Computed values

| formula | symmetry | functional | result |
|---|---|---|---|
| Ti₃MoCu₃ | R3m, rhombohedral | GGA-PBEsol | cell volume (hexagonal axes) 299.5 Å³; number of formula units Z 3; volume per atom 14.26 Å³ |
| Al₆O | R-3m, rhombohedral | GGA-PBEsol | unit-cell volume (hexagonal axes, Z = 6) 901.3 Å³; volume per atom 21.46 Å³ |